Calculated properties

SCAN run on tetragonal scheelite BiO4V (remark: doubtful: it includes the strain energy of another functional's geometry) finished: energy of formation = -2.11 eV/atom
DFT-r2SCAN run on HfNiZn (space group #107) finished: energy of formation = -0.27 eV/atom
r2SCAN+rVV10 run on AgCu2P2 (space group #1) finished: energy of formation = -0.05 eV/atom
vdW-DF-cx run on BiVZn (space group #139) (remark: doubtful: it includes the strain energy of another functional's geometry) finished: energy of formation = 0.13 eV/atom
DFT-r2SCAN run on Ga3O7V (space group #160) finished: energy of formation = -2.20 eV/atom
r2SCAN+rVV10 run on As2Fr2MnNa (space group #72) finished: energy of formation = -0.57 eV/atom
r2SCAN+rVV10 run on C24H20BrNO3 (space group P1) finished: energy of formation = -0.11 eV/atom
DFT-r2SCAN run on K2B12F12·4H2O (space group #2) finished: energy of formation = -1.70 eV/atom